Computed values

| formula | symmetry | theory | result |
|---|---|---|---|
| In$_{2}$O$_{3}$ | P3$_{1}$21 | MACE-MPA-0 (machine-learned potential) | volume of the conventional unit cell (15 atoms) 190.8 Å³ |
| AlB$_{2}$FeMn | C2/m | r2SCAN | conventional cell volume (Z = 4) 181.6 Å³ |
| C$_{6}$Cr$_{23}$ | Fm-3m | optB88-vdW | conventional cell volume (116 atoms) 1169 Å³; volume per atom 10.08 Å³ |
| ScZr3 | P63/mmc | r2SCAN+rVV10 | cell volume (Z = 2) 186.6 Å³ |